Within SevenNet-0 (machine-learned potential), AsSSc$_{3}$Se (Imm2) is found to have a volume of the conventional unit cell of 237.4 Å³ and a number of atoms in the cell of 12.
BiBr$_{6}$Cs$_{2}$In (I4/m) was studied in r2SCAN+rVV10, where its unit cell volume (Z = 2) equals 787.4 Å³ and its volume per atom equals 39.37 Å³.
O$_{8}$PVY$_{2}$ (I-4m2) was studied in PBEsol, where its unit cell volume equals 301.0 Å³ and its number of atoms in the cell equals 24.
Cr$_{3}$Te$_{4}$ (C2/m) was studied in r2SCAN, where its unit-cell volume (Z = 2) equals 351.1 Å³ and its volume per atom equals 25.08 Å³.
Within r2SCAN, CaF2-type cobalt disilicide is found to have a cell volume V (12 atoms) of 150.0 Å³.
Within PET-MAD-S 1.6 (machine-learned potential), Rb2AgInCl6 double perovskite (Fm-3m) is found to have a unit cell volume (40 atoms) of 1130 Å³.
Within r2SCAN, CuMgPt$_{6}$ (Fm-3m) is found to have a unit-cell volume of 473.9 Å³, a number of formula units Z of 4 and a volume per atom of 14.81 Å³.
Bi$_{2}$CuKO$_{2}$S$_{2}$ (P-4m2) was studied in LDA, where its unit cell volume (8 atoms) equals 143.3 Å³.
Within r2SCAN, Be$_{2}$P$_{3}$Si (Imm2) is found to have a cell volume (Z = 2) of 194.2 Å³.
LaNb$_{2}$O$_{8}$Y (C2) was studied in MACE-MPA-0 (machine-learned potential), where its cell volume V (24 atoms) equals 326.0 Å³.
vacancy-ordered double perovskite cesium tellurium bromide was studied in PBEsol, where its cell volume V (36 atoms) equals 1288 Å³.
ClNV (Pmmn) was studied in r2SCAN+rVV10, where its cell volume V (6 atoms) equals 92.70 Å³.
Within r2SCAN+rVV10, La$_{8}$Mg$_{2}$P$_{3}$S$_{6}$ (R-3m) is found to have a cell volume (hexagonal axes) of 1406 Å³, a number of formula units Z of 3 and a volume per atom of 24.67 Å³.
hexagonal yttrium disilicide was studied in PBEsol, where its cell volume equals 55.87 Å³, its number of atoms in the cell equals 3 and its volume per atom equals 18.62 Å³.
Within PET-OMat-S (machine-learned potential), Mo$_{6}$NdTe$_{8}$ (R-3) is found to have a volume of the conventional unit cell (hexagonal axes, Z = 3) of 1141 Å³.
ScYAl2O6 (R32) was studied in PBEsol, where its conventional cell volume (hexagonal axes, 30 atoms) equals 292.4 Å³.